{"formula": "FeMgPt₂", "sg": "P4/mmm", "xc": "r²SCAN", "ħω_p [eV]": 2.25, "r.m.s. Fermi speed [×10⁵ m/s]": 3.49, "resistivity–mean free path product (ρλ) [×10⁻¹⁶ Ω m²]": 38.1, "minimum plasma frequency [eV]": 2.24, "plasma frequency along the direction where it is highest [eV]": 2.27, "resistivity–mean free path product along the best axis [×10⁻¹⁶ Ω m²]": 38.0}
{"formula": "Ag₂YZn₉", "sg": "R3̄m", "xc": "r²SCAN", "ħω_p [eV]": 3.78, "r.m.s. Fermi speed [×10⁵ m/s]": 6.54, "resistivity–mean free path product (ρλ) [×10⁻¹⁶ Ω m²]": 23.6, "minimum plasma frequency [eV]": 3.52, "plasma frequency along the direction where it is highest [eV]": 3.90, "resistivity–mean free path product along the best axis [×10⁻¹⁶ Ω m²]": 21.9}
{"formula": "Ag₃AuBa₄", "sg": "Pm", "xc": "r²SCAN", "ħω_p [eV]": 2.54, "r.m.s. Fermi speed [×10⁵ m/s]": 3.68, "resistivity–mean free path product (ρλ) [×10⁻¹⁶ Ω m²]": 29.7, "minimum plasma frequency [eV]": 2.33, "plasma frequency along the direction where it is highest [eV]": 2.80, "resistivity–mean free path product along the best axis [×10⁻¹⁶ Ω m²]": 25.4}
{"formula": "InSn₂Sr₈", "sg": "C2/m", "xc": "r²SCAN", "ħω_p [eV]": 1.53, "r.m.s. Fermi speed [×10⁵ m/s]": 3.15, "resistivity–mean free path product (ρλ) [×10⁻¹⁶ Ω m²]": 72.9, "minimum plasma frequency [eV]": 1.06, "plasma frequency along the direction where it is highest [eV]": 1.76, "resistivity–mean free path product along the best axis [×10⁻¹⁶ Ω m²]": 59.2}
{"formula": "Al₂Au₅Pd₅", "sg": "C2/m", "xc": "r²SCAN", "ħω_p [eV]": 5.48, "r.m.s. Fermi speed [×10⁵ m/s]": 7.56, "resistivity–mean free path product (ρλ) [×10⁻¹⁶ Ω m²]": 13.3, "minimum plasma frequency [eV]": 5.03, "plasma frequency along the direction where it is highest [eV]": 5.88, "resistivity–mean free path product along the best axis [×10⁻¹⁶ Ω m²]": 12.4}
{"formula": "Na₅Sn₂", "sg": "R3̄m", "xc": "r²SCAN", "ħω_p [eV]": 2.87, "r.m.s. Fermi speed [×10⁵ m/s]": 5.77, "resistivity–mean free path product (ρλ) [×10⁻¹⁶ Ω m²]": 35.5, "minimum plasma frequency [eV]": 2.38, "plasma frequency along the direction where it is highest [eV]": 3.09, "resistivity–mean free path product along the best axis [×10⁻¹⁶ Ω m²]": 31.1}
{"formula": "PtRhZr₂", "sg": "Amm2", "xc": "r²SCAN", "ħω_p [eV]": 4.28, "r.m.s. Fermi speed [×10⁵ m/s]": 4.22, "resistivity–mean free path product (ρλ) [×10⁻¹⁶ Ω m²]": 12.2, "minimum plasma frequency [eV]": 3.76, "plasma frequency along the direction where it is highest [eV]": 4.55, "resistivity–mean free path product along the best axis [×10⁻¹⁶ Ω m²]": 10.9}
{"formula": "GaInRh₂Sc₄", "sg": "R3̄m", "xc": "r²SCAN", "ħω_p [eV]": 4.76, "r.m.s. Fermi speed [×10⁵ m/s]": 5.64, "resistivity–mean free path product (ρλ) [×10⁻¹⁶ Ω m²]": 12.5, "minimum plasma frequency [eV]": 4.75, "plasma frequency along the direction where it is highest [eV]": 4.77, "resistivity–mean free path product along the best axis [×10⁻¹⁶ Ω m²]": 12.5}